* IrPt2Cu (space group Cmmm): r2SCAN meta-GGA CIE L* 88, CIELAB a* 1, color parameter b* 5, chroma (C*_ab) 5
* HfPd7As2 (space group I4/mmm): r2SCAN meta-GGA CIE L* 79, CIELAB a* 2, color parameter b* -1, chroma (C*_ab) 3
* YCr2C2 (space group Fddd): r2SCAN meta-GGA CIE L* 74, CIELAB a* -2, color parameter b* 10, chroma (C*_ab) 10
* Co3Ge (space group P6_3/mmc): r2SCAN meta-GGA CIE L* 82, CIELAB a* 1, color parameter b* 3, chroma (C*_ab) 3
* LiLuPtPb (space group F-43m): r2SCAN meta-GGA CIE L* 76, CIELAB a* 3, color parameter b* -10, chroma (C*_ab) 10
* Sr2ZrPt4Sn3 (space group P-4m2): r2SCAN meta-GGA CIE L* 75, CIELAB a* -3, color parameter b* 4, chroma (C*_ab) 5
* Ba3Ni7Al2 (space group R-3m): r2SCAN meta-GGA CIE L* 77, CIELAB a* 3, color parameter b* 3, chroma (C*_ab) 4
* Zr2Ni2Rh (space group P4/mbm): r2SCAN meta-GGA CIE L* 77, CIELAB a* 4, color parameter b* 0.00, chroma (C*_ab) 4